Simulation summary

At the LDA+SOC level, hexagonal AlB₆Hf₂ (P6/mmm) shows a D(E) averaged from about 0.2 eV below to about 0.2 eV above EF of 0.142 states/eV per atom.
According to DFT (r2SCAN), orthorhombic AsKNa₂O₄ (Pmn2₁) has an E(VB) − E(VB−1) of 0.00 eV.